Computed values

Ni3Fe4V [Immm]
functional: DFT (r2SCAN)
CIELAB lightness L*: 85
CIELAB a* (+ red, − green): 0.00
yellowness (b*): 2
chroma in the CIE L*a*b* colour space: 2

Ba2Zn2PAsO [Cm], (010) surface, 4.0 Å film
functional: DFT-PBEsol
surface energy γ: 0.84 J/m²

Zn4Ru2Lu3 [C2/m]
functional: PET-OMat-S (machine-learned potential)
lowest ω_opt(Γ) (< 0 if imaginary): 52.16 cm-1

ZnAlSb2 [I-42d], 121Sb Mössbauer spectrum
functional: r2SCAN+rVV10
Sb isomer shift relative to InSb: 0.44 mm/s
signed quadrupole coupling constant (QCC) of Sb: -0.97 mm/s
electric field gradient Vzz at Sb: 2.22 ×10²¹ V/m²
EFG asymmetry parameter η at the Sb site: 0.56

MgSnTe2 [P3m1]
functional: hybrid DFT (HSE06)
theoretical electronic band gap: 1.73 eV

GaNiTm [Pnma]
functional: DFT (r2SCAN)
RMS Fermi speed: 0.41 ×10⁶ m/s
Allen–Dynes logarithmically averaged phonon energy: 10 meV
coupling-weighted RMS phonon energy: 14 meV
Eliashberg function moment 2∫ω α²F(ω) dω: 89 meV²
phonon energy at which the cumulative electron-phonon coupling λ(ω) reaches half its total: 10 meV
phonon cutoff energy: 28 meV

Pd3Ag8 [C2/m], (001) surface, 9.8 Å film
functional: PET-OMat-S (machine-learned potential)
surface energy γ: 1.12 J/m²

potassium hexaboride [Pm-3m]
functional: PET-MAD-S 1.6 (machine-learned potential)
modulus of rigidity (Hill average): 90.94 GPa
E_VRH: 214.2 GPa
stiffness matrix element C11: 276.7 GPa
stiffness matrix element C12: 27.66 GPa
stiffness matrix element C44: 73.54 GPa
Poisson's ratio (Voigt–Reuss–Hill average): 0.177

SnPd4Y [C2/m], tin-119 Mössbauer spectra
functional: DFT (r2SCAN)
Sn IS vs. CaSnO3 or SnO2: 1.55 mm/s
Sn quadrupole splitting: 0.75 mm/s
electric field gradient Vzz at Sn: -8.91 ×10²¹ V/m²
EFG asymmetry parameter η at the Sn site: 0.31

rhombohedral sodium azide
functional: DFT (r2SCAN)
m* of holes parallel to the (001) plane: 3.4 m₀
m*h,∥c: 3.6 m₀

CuZrGe [P4/nmm]
functional: DFT (r2SCAN)
closest Cu–Ge contact distance: 2.49 Å
closest Zr–Ge contact distance: 2.79 Å

Sb4Te3 [R-3m]
functional: r2SCAN+D4
total magnetic moment per atom: 0.00 μB per atom

Pt5Pd6Rh [Immm]
functional: DFT (r2SCAN)
Fermi-level DOS projected onto Rh 4d orbitals (per eV per Rh atom): 1.77
Fermi-level DOS projected onto Pd 4d orbitals (per eV per Pd atom): 1.18
Fermi-level DOS projected onto Pt 5d orbitals (per eV per Pt atom): 1.27

Sn2ScY3 [Ibam]
functional: DFT (r2SCAN)
theoretical band gap with SOC: 0.00 eV

In3ZnAg4Sr2 [P-4m2]
functional: DFT (r2SCAN)
mass density: 6.85 g/cm³

BiSr2BaNa3Sb2 [Amm2]
functional: r2SCAN+rVV10
magnitude of e²qQ/h at the Sr site: 36.8 MHz
Sr NQR frequency ν_NQR (highest line): 6.14 MHz
electric field gradient Vzz at Bi: -15.3 ×10²¹ V/m²
EFG asymmetry parameter η at the Bi site: 0.25
magnitude of e²qQ/h at the Bi site: 156 MHz
Bi NQR frequency ν_NQR (highest line): 25.9 MHz

SnAs4Se7 [P-3m1]
functional: r2SCAN+rVV10
remark: has imaginary modes
largest imaginary phonon frequency: -67 cm-1
ω_max: 245 cm-1

chalcostibite CuSbS2 [Pnma], self-trapped electron
functional: r2SCAN+rVV10
remark: no self-trapped carrier was found
self-trapping energy: 0.00 eV

ScCoTe [F-43m], temperature: 600 K
functional: DFT (r2SCAN)
median mean free path Λ of thermal energy carriers: 19 nm
median group speed of heat-conducting phonon modes: 2.9 km s⁻¹
median τ of heat-carrying phonons: 6.4 ps

Sr8Fe8O23 [I4/mmm]
functional: r2SCAN+U
real part of the dielectric constant at a wavelength of 633 nm: 4.3
dielectric loss factor ε″ at 633 nm wavelength: 4.9

Hf3GeO8 [I-42m], Tb on Hf's site, site 2a at 0 0 0
functional: hybrid DFT (HSE06)
remark: further charges may be stable; 4f levels left out
(+/-) CTL above the VBM: 0.47 eV
(+/-) CTL below the CBM: 5.91 eV

α-Al2O3 [R-3c], F on O's site next to a vacancy of Al
functional: PBE0
remark: the host may rearrange around F_O–v_Al(+1)
(+/0) CTL above the VBM: 1.47 eV

LaY2Cu4Ga2 [C2/m]
functional: DFT (r2SCAN)
3d-projected electron count per Cu site in the occupied bands: 9.7
copper 3d band centre (filled states only, Fermi level at zero): -3.35 eV
4s-projected electron count per Ga site in the occupied bands: 1.2
gallium 4s band centre (filled states only, Fermi level at zero): -6.72 eV
4p-projected electron count per Ga site in the occupied bands: 2.8
gallium 4p band centre (filled states only, Fermi level at zero): -2.38 eV

(101) ZnPd3Zr8 surface [P4/mmm], top layer half a plane of Zn, then Zr
functional: DFT (r2SCAN)
mean tensile surface stress (τ11 + τ22)/2: 2.1 N/m